{"formula": "Fd3̄m LaMg₂(111) on P3̄m1 Ta₂C(0001)", "xc": "r2SCAN+rVV10", "ideal work of separation (W_sep) [J/m^2]": 3.06, "shortest nearest-neighbor distance across the interface [Å]": 2.96, "V_CPD [eV]": -1.21}
{"formula": "ZnIn14Sn", "sg": "P4/mmm", "xc": "r²SCAN", "Fermi-level DOS including spin-orbit effects [per eV per atom]": 0.44}